First-principles data

* La₂CaTiO₆ (space group R3̄, No. 148): MACE-MPA-0 (machine-learned potential) unit cell volume (hexagonal axes) 416.7 Å³, number of atoms in the cell 30
* Zr₅Co₄Cu (space group P4/mmm, No. 123): PET-OMat-S (machine-learned potential) unit cell volume (Z = 1) 164.4 Å³
* LuCo (space group Cmcm, No. 63): MS-PBEl unit cell volume 145.8 Å³, number of atoms in the cell 8
* Sr2PtZn (space group Amm2): r2SCAN+SOC unit cell volume (Z = 2) 228.3 Å³, volume per atom 28.53 Å³
* VFe2In (space group Fm-3m): DFT (PBEsol) unit cell volume (Z = 4) 204.0 Å³
* CrTi6C4Al (space group P-6m2): DFT (PBE) unit cell volume (Z = 1) 150.2 Å³
* Zr₃Ru₂Ir (space group P4/mmm, No. 123): SevenNet-0 (machine-learned potential) unit cell volume (Z = 1) 107.2 Å³
* h-magnesium monoxide: DFT (PBE) unit cell volume 45.52 Å³, number of atoms in the cell 4, volume per atom 11.38 Å³